Computed values

Within DFT-r2SCAN, cubic Sr6HfO8 [Fm-3m] is found to have an isochoric heat capacity (50 K) of 64 J/(mol K), an isochoric heat capacity (100 K) of 162 J/(mol K), an isochoric heat capacity (200 K) of 278 J/(mol K), an isochoric heat capacity (298 K) of 322 J/(mol K), an isochoric heat capacity (600 K) of 360 J/(mol K) and an isochoric heat capacity (1000 K) of 369 J/(mol K).